First-principles data

r²SCAN+rVV10 run on BaZrO₃(100)/Au(100) interface (remark: an idealized interface; this method failed its lab check) finished: clamped-ion inverse interface capacitance = -0.7 m²/F, extra SiO₂-equivalent thickness with electronic screening only = -0.2 Å